DFT results

When tungsten sulfoselenide (R3m) (carriers: electrons) is calculated with PBEsol, with the gap widened to HSE06's, the ion-clamped dielectric constant (Eg increased to the HSE06 value) is 10.7 and the static dielectric constant with the band gap corrected to the HSE06 value is 10.9.